First-principles data

Formula, Symmetry, Method, Result
ZrRhPdPt, Pmmm, BEEF-vdW, unit cell volume 65.33 Å³; number of atoms in the cell 4
PbGe4SeTe4, I4/mmm, HISS, unit cell volume 543.6 Å³; number of formula units Z 2